First-principles data

## IrAsTe [P213]
GGA-PBEsol results
volume of the conventional unit cell: 234.7 Å³
number of atoms in the cell: 12

## tetragonal Sn2STe [P4/mmm, #123]
GGA-PBEsol results
volume of the conventional unit cell: 110.8 Å³
number of formula units Z: 1
volume per atom: 27.70 Å³

## trigonal HfPtS3Te [P3m1, #156]
optB88-vdW results
volume of the conventional unit cell (Z = 1): 139.7 Å³

## TaTiW6 [Cmmm]
r²SCAN+SOC results
volume of the conventional unit cell (16 atoms): 256.8 Å³

## vacancy-ordered double perovskite cesium hafnium chloride
GGA-PBEsol results
volume of the conventional unit cell: 1093 Å³
number of atoms in the cell: 36

## rhombohedral AsI3 (arsenic triiodide) [R-3, #148]
PET-MAD (a learned potential that was trained on r²SCAN), at its own relaxed structure and not DFT's results
volume of the conventional unit cell (hexagonal axes): 1009 Å³
number of formula units Z: 6

## rhombohedral Sc2O3 (scandium oxide) [R3m, #160]
GGA-PBEsol results
volume of the conventional unit cell (hexagonal axes): 182.0 Å³
number of formula units Z: 3

## hexagonal K2Ca2Si2O7 [P63/mmc, #194]
r²SCAN+rVV10 results
volume of the conventional unit cell (26 atoms): 394.9 Å³

## RhPt2Al2 [P-3m1]
HSE results
volume of the conventional unit cell (Z = 1): 74.67 Å³
volume per atom: 14.93 Å³

## monoclinic CdSe2O5 [C2/c, #15]
CHGNet 0.3.0+D3(BJ) (machine-learned potential) results
volume of the conventional unit cell: 466.4 Å³
number of atoms in the cell: 32

## rhombohedral K3AuO2 [R-3c, #167]
r²SCAN results
volume of the conventional unit cell (hexagonal axes, 36 atoms): 788.0 Å³

## tetragonal Pt2Cu [I4/mmm, #139]
SCAN results
volume of the conventional unit cell: 81.96 Å³
number of formula units Z: 2
volume per atom: 13.66 Å³

## cubic PdSb2 (palladium diantimonide) [Pa-3, #205]
GGA-PBEsol results
volume of the conventional unit cell (Z = 4): 270.8 Å³
volume per atom: 22.57 Å³

## tetragonal ZnO (zinc oxide) [P4/nmm, #129]
PBE+D3(BJ) results
volume of the conventional unit cell: 53.66 Å³
number of atoms in the cell: 4
volume per atom: 13.42 Å³

## rhombohedral Be2Si4C5 [R3m, #160]
r²SCAN results
volume of the conventional unit cell (hexagonal axes): 316.1 Å³
number of atoms in the cell: 33

## orthorhombic AuLi2 [Immm, #71]
GGA-PBEsol results
volume of the conventional unit cell: 88.88 Å³
number of formula units Z: 2